First-principles data

Calculations on Y2C3N6 in C2/m (-4.5% biaxial strain in the (001) plane) with DFT-HSE06 yield a mean atomic volume of 11.8 Å3/atom.
With r²SCAN+rVV10, we obtain for Zr₂Si(001) (I4/mcm) on a NaF(100) (Fm3̄m) substrate (remark: this method failed a lab check: work of separation) a work of interfacial separation of 0.549 J/m².